First-principles data

compound; symmetry; method; solar absorptance of an opaque sample [%]; daylight transmittance of a 10 nm film [%]; ⟨ε2^inter⟩ (800–2500 nm)
Ra2AmWO6; Fm-3m, No. 225; r²SCAN+U; 69; 99; 11